Computed values

According to r2SCAN meta-GGA, AgThPO [#12] (elements: metals) has an energy cost of the most favourable interchange of two atoms of different species of 1.70 eV.
According to DFT (PBEsol), UIrGa5 [P4/mmm] (elements: metals) has an energy cost of the most favourable interchange of two atoms of different species of 2.50 eV.
At the r2SCAN meta-GGA level, L12 Pd3V shows an energy cost of the most favourable interchange of two atoms of different species of 0.28 eV.
At the r2SCAN meta-GGA level, Pt4PdCoFe2 [#99] shows an energy cost of the most favourable interchange of two atoms of different species of -0.49 eV.
At the r2SCAN meta-GGA level, C15 Mo2Hf (elements: metals) shows an energy cost of the most favourable interchange of two atoms of different species of 1.97 eV.
According to HSE06 hybrid DFT, BiLiOTe [#129] (elements: metals) has an energy cost of the most favourable interchange of two atoms of different species of 1.20 eV.